## SnHfO4 in Cmmm
SevenNet-l3i5 (machine-learned potential) results
unit cell volume: 152.5 Å³
number of formula units Z: 2

## AlGa2In3Sb6 in Cm, #8
PET-MAD-S 1.6 (machine-learned potential) results
cell volume (24 atoms): 767.4 Å³
volume per atom: 31.98 Å³

## As8Sc3Y5 in R-3m, #166
r2SCAN results
unit cell volume (hexagonal axes): 1111 Å³
number of atoms in the cell: 48
volume per atom: 23.14 Å³

## LaLuO3 in P2_1/m, #11
MACE-MPA-0 (machine-learned potential) results
unit cell volume: 146.2 Å³
number of formula units Z: 2

## AsNbP in P2/c, #13
PET-MAD-S 1.6 (machine-learned potential) results
unit cell volume (24 atoms): 414.2 Å³

## O4SiSn in I-4, #82
PBEsol results
cell volume V: 213.5 Å³
number of formula units Z: 2

## C6NbTa3V2 in P3m1, #156
LDA results
volume of the unit cell: 122.0 Å³
number of formula units Z: 1

## PrNi2 in Fd-3m
r2SCAN results
unit-cell volume (Z = 8): 389.3 Å³